{"formula": "CuNi14CoTh16N32", "sg": "I4", "xc": "DFT (r2SCAN)", "unit-cell volume (128 atoms) [Å³]": 1641}